Simulation summary

According to r2SCAN, tetragonal Pt2ReRh2 in I4/mmm has a formation energy from the elements of -0.1 eV atom⁻¹.